DFT results

Q: What does r²SCAN give for Mg6NiAg2 in P-62m?
A: The λ at the reflectance dip is 620 nm and the reflectance R(λ_dip) is 71 %.

Task: estimate the r2SCANh result for BaLaYHfO6 in P2_1.
Answer: computed Eg (direct) 5.77 eV, computed Eg^SOC 5.74 eV, theoretical density 7.14 g/cm^3 and energy relative to the most stable decomposition products 21 meV atom⁻¹

Q: What does r2SCAN+rVV10 give for ZrHfS3Te in P3m1?
A: The lowest zone-center optical phonon frequency (negative if imaginary) is 18.26 cm^-1.

Task: estimate the r2SCAN+rVV10 result for C16H16BeN2O3 in P-1.
Answer: electric field gradient Vzz at Be -0.167 ×10²¹ V/m², EFG asymmetry parameter η at the Be site 0.21, unsigned quadrupole coupling constant (QCC) of Be 0.213 MHz and highest zero-field quadrupole resonance frequency of the Be nuclei 0.108 MHz

Q: What does PET-OMAD-S+D3(BJ) (machine-learned potential) give for GeGaAsTe in P3m1 (remark: doubtful: it relaxed to a cell whose proportions differ from the given one's by over 8%)?
A: The lowest zone-center optical phonon frequency (negative if imaginary) is 47.10 cm^-1.

Q: What does r2SCANh give for Ti4Ta2O13 in C2/c?
A: The formation enthalpy is -3.24 eV per atom.

Q: What does HSE06 + spin-orbit coupling give for valence-band holes in mazorite (Ba3(PO4)2)?
A: The Seebeck coefficient at 600 K and a carrier concentration of 1e+18 cm⁻³ is 788 μV/K, the Seebeck coefficient at 600 K and a carrier concentration of 1e+19 cm⁻³ is 590 μV/K, the Seebeck coefficient at 600 K and a carrier concentration of 1e+20 cm⁻³ is 393 μV/K and the Seebeck coefficient at 600 K and a carrier concentration of 1e+21 cm⁻³ is 204 μV/K.

Q: What does r²SCAN give for Bi2CuSbS5 in Cmc2_1?
A: The pressure coefficient of the band gap dE_g/dP is -50.6 meV/GPa, the computed band-gap deformation potential dE_g/d ln V is 1.51 eV, the computed direct-gap volume deformation potential aV is 1.51 eV and the bulk modulus −V(∂P/∂V) is 29.8 GPa.